{"formula": "NbSbO5", "sg": "C2/c", "xc": "r²SCAN", "vibrational entropy S_vib at T = 50 K [J/(mol K)]": 7.0, "vibrational entropy S_vib at T = 100 K [J/(mol K)]": 28.7, "vibrational entropy S_vib at T = 200 K [J/(mol K)]": 79.8, "vibrational entropy S_vib at T = 298 K [J/(mol K)]": 125.3, "vibrational entropy S_vib at T = 600 K [J/(mol K)]": 226.8, "vibrational entropy S_vib at T = 1000 K [J/(mol K)]": 310.8}
{"formula": "V6Cr5Co", "sg": "Immm", "xc": "r²SCAN", "convex hull distance ΔE_hull [meV atom⁻¹]": 30, "cohesive energy [eV/atom]": 4.21, "D(E_F) [per eV per atom]": 0.61, "bare linear specific-heat coefficient γ_b [mJ/(mol K²)]": 17.4, "D_calc [g/cm³]": 6.93}
{"formula": "TaRuPt2", "sg": "I4/mmm", "xc": "r²SCAN", "convex hull distance ΔE_hull [meV atom⁻¹]": 79, "cohesive energy [eV/atom]": 6.98, "D(E_F) [per eV per atom]": 0.44, "bare linear specific-heat coefficient γ_b [mJ/(mol K²)]": 4.20, "D_calc [g/cm³]": 18.33, "formation energy E_f calculated with spin–orbit coupling (SOC) [eV/atom]": -0.575}
{"formula": "MgY2Ag", "sg": "Fm-3m", "xc": "GGA-PBEsol", "lowest optical-branch frequency at the BZ center (negative for an imaginary mode) [cm-1]": 71.72, "α_V/3 (300 K) [10⁻⁶/K]": 15.06, "Grüneisen coefficient at a temperature of 300 K": 1.529, "C_p at 300 K [J/(mol K)]": 101.28, "absolute entropy at 298.15 K [J/(mol K)]": 174.84}
{"formula": "AcAg2Zn3", "sg": "P6/mmm", "xc": "r²SCAN", "convex hull distance ΔE_hull [meV atom⁻¹]": 2, "cohesive energy [eV/atom]": 2.54, "D(E_F) [per eV per atom]": 0.50, "bare linear specific-heat coefficient γ_b [mJ/(mol K²)]": 7.08, "D_calc [g/cm³]": 8.77, "formation energy E_f calculated with spin–orbit coupling (SOC) [eV/atom]": -0.263}
{"formula": "Ni4HgSb12", "sg": "Im-3", "xc": "r2SCAN+rVV10, harmonic, at constant volume", "isochoric heat capacity at 298 K from r2SCAN harmonic lattice dynamics [J/(mol K)]": 408}
{"formula": "PrBi3Se6", "sg": "P21/m", "xc": "r2SCAN+rVV10, harmonic", "top-to-bottom frequency ratio of the lowest-lying gap in the r2SCAN+vdW phonon spectrum (set to 1 in the absence of a gap)": 1, "r2SCAN zero-point vibrational energy [meV atom⁻¹]": 20.4, "vib. entropy (298 K, r2SCAN) [J/(mol K)]": 444}
{"formula": "LiCuO2", "sg": "C2/m", "xc": "r2SCAN+U, harmonic, at constant volume", "C_V at 298 K (harmonic, r²SCAN+U) [J/(mol K)]": 75.2}
{"formula": "HfVB4", "sg": "Immm", "xc": "r²SCAN", "convex hull distance ΔE_hull [meV atom⁻¹]": 77, "cohesive energy [eV/atom]": 6.81, "D(E_F) [per eV per atom]": 0.26, "bare linear specific-heat coefficient γ_b [mJ/(mol K²)]": 3.72, "D_calc [g/cm³]": 8.42, "formation energy E_f calculated with spin–orbit coupling (SOC) [eV/atom]": -0.846}
{"formula": "CsPSeS2", "sg": "Immm", "xc": "r2SCAN+rVV10", "heat capacity at constant volume (50 K) [J/(mol K)]": 48.5, "heat capacity at constant volume (100 K) [J/(mol K)]": 77.0, "heat capacity at constant volume (200 K) [J/(mol K)]": 100.5, "heat capacity at constant volume (298 K) [J/(mol K)]": 111.0, "heat capacity at constant volume (600 K) [J/(mol K)]": 120.5, "heat capacity at constant volume (1000 K) [J/(mol K)]": 123.0}
{"formula": "Co2Pt2Ni3", "sg": "R-3m", "case": "under uniaxial strain of -2.4% in the [1-100] direction", "xc": "PBEsol+DMFT", "coefficient of the T-linear term in the electronic heat capacity [mJ/(mol K²)]": 136.92}
{"formula": "BaMg2Ga", "sg": "Cmcm", "xc": "r²SCAN", "convex hull distance ΔE_hull [meV atom⁻¹]": 20, "cohesive energy [eV/atom]": 2.34, "D(E_F) [per eV per atom]": 0.58, "bare linear specific-heat coefficient γ_b [mJ/(mol K²)]": 5.52, "D_calc [g/cm³]": 3.62}
{"formula": "Ti5TaAl2", "sg": "Pbam", "xc": "r²SCAN", "convex hull distance ΔE_hull [meV atom⁻¹]": 39, "cohesive energy [eV/atom]": 5.07, "D(E_F) [per eV per atom]": 0.76, "bare linear specific-heat coefficient γ_b [mJ/(mol K²)]": 14.24, "D_calc [g/cm³]": 5.91, "formation energy E_f calculated with spin–orbit coupling (SOC) [eV/atom]": -0.249}
{"formula": "CaCrO(PO4)", "sg": "C2/c", "xc": "r2SCAN+U", "heat capacity at constant volume (50 K) [J/(mol K)]": 14.4, "heat capacity at constant volume (100 K) [J/(mol K)]": 49.6, "heat capacity at constant volume (200 K) [J/(mol K)]": 103.2, "heat capacity at constant volume (298 K) [J/(mol K)]": 135.2, "heat capacity at constant volume (600 K) [J/(mol K)]": 176.0, "heat capacity at constant volume (1000 K) [J/(mol K)]": 189.6}
{"formula": "Ca3Mg7Pt4", "sg": "C2/m", "xc": "r²SCAN", "convex hull distance ΔE_hull [meV atom⁻¹]": 33, "cohesive energy [eV/atom]": 3.64, "D(E_F) [per eV per atom]": 0.38, "bare linear specific-heat coefficient γ_b [mJ/(mol K²)]": 12.6, "D_calc [g/cm³]": 5.94, "formation energy E_f calculated with spin–orbit coupling (SOC) [eV/atom]": -0.686}
{"formula": "Mg2Ag5Au5", "sg": "C2/m", "xc": "r²SCAN", "convex hull distance ΔE_hull [meV atom⁻¹]": 40, "cohesive energy [eV/atom]": 3.13, "D(E_F) [per eV per atom]": 0.25, "bare linear specific-heat coefficient γ_b [mJ/(mol K²)]": 7.1, "D_calc [g/cm³]": 12.53, "formation energy E_f calculated with spin–orbit coupling (SOC) [eV/atom]": -0.221}
{"formula": "Ba3HfZr2O9", "sg": "P-3m1", "xc": "r²SCAN", "heat capacity at constant volume (50 K) [J/(mol K)]": 75, "heat capacity at constant volume (100 K) [J/(mol K)]": 168, "heat capacity at constant volume (200 K) [J/(mol K)]": 267, "heat capacity at constant volume (298 K) [J/(mol K)]": 312, "heat capacity at constant volume (600 K) [J/(mol K)]": 356, "heat capacity at constant volume (1000 K) [J/(mol K)]": 368}
{"formula": "Ti2NbCo4Ag", "sg": "P2/m", "xc": "PBEsol+DMFT", "coefficient of the T-linear term in the electronic heat capacity [mJ/(mol K²)]": 32.592}
{"formula": "β-ZrNBr", "xc": "r2SCAN+rVV10", "heat capacity at constant volume (50 K) [J/(mol K)]": 13.8, "heat capacity at constant volume (100 K) [J/(mol K)]": 33.0, "heat capacity at constant volume (200 K) [J/(mol K)]": 51.9, "heat capacity at constant volume (298 K) [J/(mol K)]": 61.2, "heat capacity at constant volume (600 K) [J/(mol K)]": 70.5, "heat capacity at constant volume (1000 K) [J/(mol K)]": 73.2}
{"formula": "Zr3Zn2", "sg": "P4/mmm", "xc": "r²SCAN", "convex hull distance ΔE_hull [meV atom⁻¹]": 14, "cohesive energy [eV/atom]": 4.25, "D(E_F) [per eV per atom]": 0.55, "bare linear specific-heat coefficient γ_b [mJ/(mol K²)]": 6.50, "D_calc [g/cm³]": 6.91, "experimental value": "Zr3Zn2 (P42/mnm): density = 6.6 g/cm³ (single crystal)"}
{"formula": "YNbAsO", "sg": "P4/nmm", "xc": "PBEsol+DMFT", "coefficient of the T-linear term in the electronic heat capacity [mJ/(mol K²)]": 6.196}
{"formula": "gamma-GeSe", "sg": "P63mc", "xc": "r2SCAN+rVV10", "heat capacity at constant volume (50 K) [J/(mol K)]": 18.6, "heat capacity at constant volume (100 K) [J/(mol K)]": 35.6, "heat capacity at constant volume (200 K) [J/(mol K)]": 45.4, "heat capacity at constant volume (298 K) [J/(mol K)]": 47.8, "heat capacity at constant volume (600 K) [J/(mol K)]": 49.4, "heat capacity at constant volume (1000 K) [J/(mol K)]": 49.6, "experimental value": "GeSe (Pnma): heat capacity = 49.88 J/(mol K) (298.15 K)"}
{"formula": "BaRh2Ga", "sg": "R-3m", "xc": "PBEsol+DMFT", "coefficient of the T-linear term in the electronic heat capacity [mJ/(mol K²)]": 9.304}
{"formula": "CoCu2Al4", "sg": "R-3m", "xc": "PBEsol+DMFT", "coefficient of the T-linear term in the electronic heat capacity [mJ/(mol K²)]": 12.880}
{"formula": "ordered Ge0.5Si0.5O2", "sg": "P2/c", "xc": "r²SCAN", "lowest optical-branch frequency at the BZ center (negative for an imaginary mode) [cm-1]": 217.8, "α_V/3 (300 K) [10⁻⁶/K]": 4.258, "Grüneisen coefficient at a temperature of 300 K": 1.247, "C_p at 300 K [J/(mol K)]": 45.78, "absolute entropy at 298.15 K [J/(mol K)]": 30.12}
{"formula": "TaPd", "sg": "P4/nmm", "xc": "PBEsol+DMFT", "coefficient of the T-linear term in the electronic heat capacity [mJ/(mol K²)]": 2.318}
{"formula": "ZnAlSbTe", "sg": "R3m", "case": "element: Zn", "xc": "r2SCAN, harmonic, at constant volume", "isochoric heat capacity at 298 K from r2SCAN harmonic lattice dynamics [J/(mol K)]": 93.6}
{"formula": "Sr3SnGe3", "sg": "Cmcm", "xc": "r²SCAN", "convex hull distance ΔE_hull [meV atom⁻¹]": 45, "cohesive energy [eV/atom]": 3.53, "D(E_F) [per eV per atom]": 0.36, "bare linear specific-heat coefficient γ_b [mJ/(mol K²)]": 5.95, "D_calc [g/cm³]": 5.08, "formation energy E_f calculated with spin–orbit coupling (SOC) [eV/atom]": -0.633}
{"formula": "Cu6Au", "sg": "R-3m", "xc": "r²SCAN", "convex hull distance ΔE_hull [meV atom⁻¹]": 49, "cohesive energy [eV/atom]": 3.80, "D(E_F) [per eV per atom]": 0.30, "bare linear specific-heat coefficient γ_b [mJ/(mol K²)]": 4.90, "D_calc [g/cm³]": 11.02, "formation energy E_f calculated with spin–orbit coupling (SOC) [eV/atom]": 0.018}
{"formula": "Y3Co2Ni", "sg": "P4/mmm", "case": "(110) surface plane, 4.7-Å-thick slab", "xc": "PBEsol+DMFT", "coefficient of the T-linear term in the electronic heat capacity [mJ/(mol K²)]": 35.700}
{"formula": "La4NS3Cl3", "sg": "P63mc", "xc": "r²SCAN", "vibrational entropy S_vib at T = 50 K [J/(mol K)]": 50, "vibrational entropy S_vib at T = 100 K [J/(mol K)]": 140, "vibrational entropy S_vib at T = 200 K [J/(mol K)]": 283, "vibrational entropy S_vib at T = 298 K [J/(mol K)]": 381, "vibrational entropy S_vib at T = 600 K [J/(mol K)]": 564, "vibrational entropy S_vib at T = 1000 K [J/(mol K)]": 703}
{"formula": "Zr5Co", "sg": "Cm", "xc": "r²SCAN", "convex hull distance ΔE_hull [meV atom⁻¹]": 86, "cohesive energy [eV/atom]": 5.55, "D(E_F) [per eV per atom]": 1.11, "bare linear specific-heat coefficient γ_b [mJ/(mol K²)]": 15.66, "D_calc [g/cm³]": 6.75}